First-principles data

Compound & Space group & Case & Functional & Remark & Result \\
\hline
VO(PO4) & P4/n & F on O's site, site 8g at 0.05 0.73 0.78, in the growth that favours it most & r²SCAN+rVV10 with HSE06 band edges & further charges may be stable & defect formation energy of the +1 charge state for E$_F$ at the valence band edge -1.44 eV; defect formation energy of the 0 charge state for E$_F$ at the valence band edge 0.68 eV \\
Cu$_2$HfTe$_2$S & C2/m, No. 12 & Te vacancy (V$_\text{Te}$), site 4i at 0.07 0 0.79, in the growth that favours it most & r²SCAN with HSE06 band edges & further charges may be stable & defect formation energy of the +2 charge state for E$_F$ at the valence band edge 3.18 eV; defect formation energy of the +1 charge state for E$_F$ at the valence band edge 3.17 eV; defect formation energy of the 0 charge state for E$_F$ at the valence band edge 3.17 eV; defect formation energy of the -1 charge state for E$_F$ at the valence band edge 3.97 eV \\
KNa$_2$O(OH) & I4mm, No. 107 & C at the O position (C$_\text{O}$), site 2a at 0 0 0.36, in the growth that favours it most & r²SCAN with HSE06 band edges & - & defect formation energy of the +2 charge state for E$_F$ at the valence band edge 0.33 eV; defect formation energy of the +1 charge state for E$_F$ at the valence band edge 1.49 eV; defect formation energy of the 0 charge state for E$_F$ at the valence band edge 4.73 eV; defect formation energy of the -1 charge state for E$_F$ at the valence band edge 7.41 eV; defect formation energy of the -2 charge state for E$_F$ at the valence band edge 11.35 eV \\
Zr3GeO8 & I-42m & F on O's site, site 8i at 0.21 0.21 0.41, in the growth that favours it most & r²SCAN with HSE06 band edges & further charges may be stable & defect formation energy of the +1 charge state for E$_F$ at the valence band edge -2.61 eV; defect formation energy of the -1 charge state for E$_F$ at the valence band edge 6.39 eV \\
hexagonal yttrium oxide sulfide & - & N at the O position (N$_\text{O}$), in the growth that favours it most & r²SCAN with HSE06 band edges & further charges may be stable & defect formation energy of the 0 charge state for E$_F$ at the valence band edge 1.61 eV; defect formation energy of the -1 charge state for E$_F$ at the valence band edge 2.77 eV \\
Ge3Sb2O9 & P63/m & interstitial O, in the growth that favours it most & r²SCAN+rVV10 with HSE06 band edges & further charges may be stable & defect formation energy of the 0 charge state for E$_F$ at the valence band edge 3.81 eV; defect formation energy of the -1 charge state for E$_F$ at the valence band edge 4.36 eV; defect formation energy of the -2 charge state for E$_F$ at the valence band edge 6.18 eV \\
C$_{15}$H$_{10}$Cl$_2$O & P$\bar{1}$, No. 2 & Cl vacancy (V$_\text{Cl}$), site 2i at 0.07 0.94 0.11, in equilibrium with the phases into which the crystal would decompose & r²SCAN+rVV10 with HSE06 band edges & further charges may be stable & defect formation energy of the +1 charge state for E$_F$ at the valence band edge 2.31 eV; defect formation energy of the 0 charge state for E$_F$ at the valence band edge 2.12 eV \\
Ag$_3$VSe$_3$S & R3m, No. 160 & F at the Se position (F$_\text{Se}$), in the growth that favours it most & r²SCAN+rVV10 with HSE06 band edges & - & defect formation energy of the +1 charge state for E$_F$ at the valence band edge 1.47 eV; defect formation energy of the 0 charge state for E$_F$ at the valence band edge 1.58 eV; defect formation energy of the -1 charge state for E$_F$ at the valence band edge 3.14 eV \\
AsS$_2$ & P2$_1$, No. 4 & H at an interstitial site (H$_\text{i}$), in the growth that favours it most & r²SCAN+rVV10 with HSE06 band edges & further charges may be stable & defect formation energy of the +1 charge state for E$_F$ at the valence band edge 0.16 eV; defect formation energy of the 0 charge state for E$_F$ at the valence band edge 1.53 eV; defect formation energy of the -1 charge state for E$_F$ at the valence band edge 2.86 eV \\
YAg$_2$GaS$_4$ & P1, No. 1 & Ag-on-Y antisite defect (Ag$_\text{Y}$), site 1a at 0.86 0.08 0.44, in the growth that favours it most & r²SCAN with HSE06 band edges & - & defect formation energy of the -2 charge state for E$_F$ at the valence band edge 2.41 eV; defect formation energy of the -3 charge state for E$_F$ at the valence band edge 4.65 eV; defect formation energy of the -4 charge state for E$_F$ at the valence band edge 6.51 eV \\
La$_2$Cu$_2$O$_2$TeS & P4mm, No. 99 & N at the O position (N$_\text{O}$), in the growth that favours it most & r²SCAN with HSE06 band edges & - & defect formation energy of the 0 charge state for E$_F$ at the valence band edge 2.66 eV; defect formation energy of the -1 charge state for E$_F$ at the valence band edge 2.69 eV \\
SrLa2O4 & Fd-3m & Y on Sr's site, in the growth that favours it most & r²SCAN with HSE06 band edges & further charges may be stable & defect formation energy of the +1 charge state for E$_F$ at the valence band edge -3.52 eV; defect formation energy of the -1 charge state for E$_F$ at the valence band edge 6.88 eV \\
CaZnSi$_2$O$_6$ clinopyroxene & - & La at the Ca position (La$_\text{Ca}$), in the growth that favours it most & r²SCAN with HSE06 band edges & further charges may be stable & defect formation energy of the +1 charge state for E$_F$ at the valence band edge -2.87 eV; defect formation energy of the -1 charge state for E$_F$ at the valence band edge 8.34 eV \\
ZnSb$_2$O$_6$ (zinc antimonate) & P4$_2$/mnm, No. 136 & Al at the Zn position (Al$_\text{Zn}$), in the growth that favours it most & r²SCAN with HSE06 band edges & further charges may be stable & defect formation energy of the +1 charge state for E$_F$ at the valence band edge -2.67 eV \\
InAs (indium(III) arsenide) & - & I at the As position (I$_\text{As}$), in the growth that favours it most & r²SCAN+rVV10 with HSE06 band edges & further charges may be stable & defect formation energy of the +2 charge state for E$_F$ at the valence band edge 0.05 eV; defect formation energy of the +1 charge state for E$_F$ at the valence band edge 0.47 eV; defect formation energy of the 0 charge state for E$_F$ at the valence band edge 0.89 eV \\
CuPt-ordered Ga$_2$AsP & - & C at the P position (C$_\text{P}$), in the growth that favours it most & r²SCAN with HSE06 band edges & - & defect formation energy of the 0 charge state for E$_F$ at the valence band edge 2.04 eV; defect formation energy of the -1 charge state for E$_F$ at the valence band edge 2.08 eV \\